Calculations on NiRh2V (P4/mmm, #123) with AM05 yield a unit cell volume (Z = 1) of 49.63 Å³.

Calculations on antiperovskite InMn3N (Pm-3m, #221) with MS2 yield a cell volume (5 atoms) of 63.89 Å³.